Computed values

Compound	Symmetry	System	Theory	Result
HgZn3SSe3	P3m1	-	MACE-MPA-0 (machine-learned potential)	lowest zone-centre optic mode frequency (negative when imaginary) 24.85 cm^-1
Cs2InBiI6	R-3	-	PET-OMat-S (machine-learned potential)	lowest zone-centre optic mode frequency (negative when imaginary) 10.48 cm^-1
barium scandium oxide (Ba2ScO3)	#71	+1.5% uniaxial strain along [001]	HSE06 hybrid DFT	lowest zone-centre optic mode frequency (negative when imaginary) 79.46 cm^-1
CaLa2GeN	#123	on the lattice of CaLa2SnN	HSE06 hybrid DFT	lowest zone-centre optic mode frequency (negative when imaginary) 62.74 cm^-1
silver cadmium iodide (Ag2CdI4)	#121	+2.4% biaxial strain in the (100) plane	r2SCAN meta-GGA	lowest zone-centre optic mode frequency (negative when imaginary) 27.21 cm^-1; direction-averaged optical dielectric constant 4.266; directionally averaged long-wavelength refractive index 2.065
L12 TiRh3	-	+3% uniaxial strain along [001]	HSE06 hybrid DFT	lowest zone-centre optic mode frequency (negative when imaginary) 154.6 cm^-1
delafossite CuInO2	-	+1.5% uniaxial strain along [11-20]	HSE06 hybrid DFT	lowest zone-centre optic mode frequency (negative when imaginary) 125.5 cm^-1
CdBeSSe	#115	-	r2SCAN meta-GGA	lowest zone-centre optic mode frequency (negative when imaginary) 47.40 cm^-1; direction-averaged optical dielectric constant 5.752; directionally averaged long-wavelength refractive index 2.398; optical anisotropy Δn (n_e − n_o) 0.075